r2SCAN gives La2MgIn9 (P4/mmm) a Bader volume averaged over La sites of 24.1 Å³, a Bader volume averaged over Mg sites of 7.8 Å³ and a Bader volume averaged over In sites of 28.6 Å³.
r2SCAN with HSE06 band edges gives Li vacancy in RbLiHfS3 (Cmcm) (in the growth that favours it most) (remark: further charges may be stable) a ΔH_f (E_F = E_VBM + E_g/2) of 0.19 eV.
r2SCAN+U predicts that Li8Mn2Fe2O11 (P1) has a hull distance of 63 meV/atom and a mass per unit volume of 3.58 g/cm³.
r2SCAN gives Zr9Mo4Co (P63/mmc) a square root of the c-axis mean-square displacement (MSD) of Zr at 298 K of 0.084 angstrom, a root mean square atomic displacement (Zr, ⊥ c, 298 K) of 0.079 angstrom, a square root of the c-axis mean-square displacement (MSD) of Mo at 298 K of 0.073 angstrom, a root mean square atomic displacement (Mo, ⊥ c, 298 K) of 0.071 angstrom, a square root of the c-axis mean-square displacement (MSD) of Co at 298 K of 0.079 angstrom and a root mean square atomic displacement (Co, ⊥ c, 298 K) of 0.090 angstrom.
r2SCAN predicts that Ba3ZrSn2O9 (P-3m1) has an electron polaron coupling constant α of 1.70, a binding energy of the electron polaron of 108 meV, a m*_pol (electron) of 0.49 m0, a hole polaron coupling constant (Froehlich alpha) of 3.76, an E_bind of the hole polaron of 247 meV and a m_pol (holes) of 4.6 m0.
HSE06 + SOC predicts that holes in cesium pertechnetate (Pnma) (remark: The holes are so heavy that they may hop rather than move in bands, which the calculation assumes) has a Seebeck coefficient (1e+18 cm⁻³ doping, 900 K) of 910 uV/K, a Seebeck coefficient (1e+19 cm⁻³ doping, 900 K) of 712 uV/K, a Seebeck coefficient (1e+20 cm⁻³ doping, 900 K) of 514 uV/K and a Seebeck coefficient (1e+21 cm⁻³ doping, 900 K) of 316 uV/K.
r2SCAN with HSE06 band edges gives Ba on Cs's site in Cs2HfF6 (P-3m1) (remark: further charges may be stable) a (1+/0) charge transition level above the VBM of 7.48 eV and a (1+/0) charge transition level below the CBM of 2.09 eV.
r2SCAN gives ScNiGa (C2/m) a product of resistivity and electron mean free path along the least favourable axis of 18.9 ×10⁻¹⁶ Ω m².
r2SCAN gives EuNiN (P4_2/mmc) a shortest Ni–N bond length of 1.80 angstrom and a shortest Eu–N bond length of 2.54 angstrom.
r2SCAN predicts that WNi6Rh (I4/mmm) has a plasma frequency ω_p of 3.42 eV, an RMS Fermi velocity of 2.24 ×10⁵ m/s, an interconnect figure of merit ρλ of 11.5 ×10⁻¹⁶ Ω m², a smallest principal plasma frequency of 3.41 eV, a maximum plasma frequency of 3.44 eV and a resistivity scaling figure of merit ρλ for the best axis of 11.2 ×10⁻¹⁶ Ω m².
r2SCAN predicts that yttria (R-3c) has an effective mass of holes in the a–b plane of 3.4 m0 and an effective mass of holes in the c direction of 2.9 m0.
r2SCAN+rVV10 gives CsEuAsS3 (P2_1/c) a mass per unit volume of 4.55 g/cm³, a ΔE vs. competing phases of 20 meV/atom and an atomisation energy per atom of 3.96 eV/atom.
r2SCAN predicts that LiPd2AgH2 (Cmmm) has an average Li Bader charge of 0.87 e, an average Pd Bader charge of -0.27 e, an average Ag Bader charge of 0.02 e and an average H Bader charge of -0.18 e.
HSE06 predicts that N on O's site next to Sn on Hf's site in monoclinic HfO2 (P21/c) (remark: some electrons of N_O–Sn_Hf(-3) may be the host's own) has a (1-/3-) charge transition level above the VBM of 5.04 eV and a (1-/3-) charge transition level below the CBM of 0.64 eV.
In the lab, VO(OH) (montroseite, Pnma) shows a density of 4 g/cm³. r2SCAN predicts that VO(OH) (Pmn21) has a mass per unit volume of 4.25 g/cm³, a ΔE vs. competing phases of -5 meV/atom and a density of states at the Fermi level of 0.33 per eV per atom.
HSE03 predicts that Mn6GaSn2Si3 (Cmmm) (at 16 GPa) (remark: doubtful: the cell isn't fully relaxed) has a volume of 12.2 A^3/atom.
r2SCAN + SOC predicts that barium ditelluride (Pnma) (remark: The undoped crystal's own electrons and holes change the coefficient by 10 μV/K or more up to 10¹⁸ per cm³ at 600 K and up to 10¹⁹ at 900 K, and the second set's often at heavier doping and lower temperature too. Those values, of which some even have their sign reversed, hang on the gap, and on giving electrons and holes the same relaxation time. r2SCAN usually makes a gap too narrow. HSE06 gives these bands a gap of 0.76 eV) has a Seebeck coefficient S_a of the undoped material at 300 K of -62 uV/K, a Seebeck coefficient S_a of the undoped material at 600 K of 40 uV/K, a Seebeck coefficient S_a of the undoped material at 900 K of 58 uV/K, an undoped thermopower at 300 K with ∇T along b of -431 uV/K, an undoped thermopower at 600 K with ∇T along b of -300 uV/K and an undoped thermopower at 900 K with ∇T along b of -239 uV/K.
HSE06 predicts that antisite indium on the zinc sublattice in ZnInPS (R3m) (remark: further charges may be stable) has a (1+/1-) charge transition level above the VBM of 1.67 eV and a (1+/1-) charge transition level below the CBM of 0.02 eV.
HSE06 predicts that SrCuYS3 (Cmcm) (using the SrCuBiS3 cell parameters) has a calculated direct band gap of 2.558 eV.
LDA predicts that LuSc2InGaN5 (Imm2) (remark: doubtful: it includes the strain energy of another functional's geometry) has a mixing enthalpy with respect to Imm2 Sc3InGaN5 and Imm2 Lu3InGaN5 of 15.44 meV/atom.
r2SCAN gives V3Sn (Cmcm) a g(E_F) of 0.77 per eV per atom.
vdW-DF3-opt2 predicts that cubic perovskite potassium zinc fluoride has a calculated minimum direct band gap of 5.50 eV.
r2SCAN predicts that ZrPd5Ga (P4/mmm) (-2% uniaxial strain along [001]) (remark: doubtful) has an E(ε) − E(0) of 2.295 meV/atom.
r2SCAN+rVV10 predicts that substitutional chlorine on the tellurium site (next to 3 Sn) in HfSnSe2Te2 (P3m1) (1 out of 8) has a near-Fermi-level density of states (DOS, window half-width ≈ 0.4 eV) of 0.208 states/eV per atom.